DFT results

PBEsol predicts that SrGe2 (R-3m) has a unit cell volume (hexagonal axes) of 456.5 Å³, a number of atoms in the cell of 18 and a volume per atom of 25.36 Å³.
MACE-MPA-0 (machine-learned potential) predicts that Ag4 Bi1 Mg4 Sb3 (I4mm) has a unit cell volume of 547.4 Å³ and a number of atoms in the cell of 24.
r2SCAN predicts that In1 Na1 Sn2 (P212121) has a unit cell volume (16 atoms) of 479.8 Å³.
PBEsol gives Al2 Ga5 Ge1 (P3m1) a volume of the unit cell of 175.6 Å³, a number of atoms in the cell of 8 and a volume per atom of 21.95 Å³.
PET-OMat-S (machine-learned potential) predicts that Al3P2As (Imm2) has a volume of the unit cell (12 atoms) of 260.5 Å³.
LDA predicts that Cs2 Ni1 O2 (I4/mmm) has a unit cell volume of 241.0 Å³ and a number of atoms in the cell of 10.
r2SCAN+U predicts that CaMg30VO32 (P4/mmm) has a conventional cell volume of 606.7 Å³ and a number of atoms in the cell of 64.
PBEsol predicts that B1 Ga1 Ta4 (P4/mcc) has a volume of the unit cell (Z = 2) of 179.2 Å³.